Computed values

Formula	Space group	Theory	Remark	Magnetic moment per formula unit [μB]
ZnNi3O4	No. 139	HSE06 hybrid DFT	-	0.00
A15 V3Sn	Pm-3n	rVV10	-	0.00
SeS3	P21	r2SCAN meta-GGA	-	0.00
CaCu4P2	No. 136	r2SCAN meta-GGA	-	0.00
V4C2P	No. 63	r2SCAN meta-GGA	-	0.00
HoOF	No. 216	r2SCAN meta-GGA	4f moments left out	0.00
Ca5Ir3O12	No. 189	r2SCAN meta-GGA	the magnetic order is undecided	1.66
TaCl3	No. 12	r²SCAN+rVV10	-	0.00
Zn8Fe4(NO4)(PO4)7	No. 1	r²SCAN+U	the magnetic order is undecided	16.00
TeBr2	No. 14	rev-vdW-DF2	-	0.00
EuSi(PO4)2	No. 81	r2SCAN meta-GGA	the magnetic order is undecided	7.00
Cu3MnS4	No. 215	r2SCAN meta-GGA	-	0.00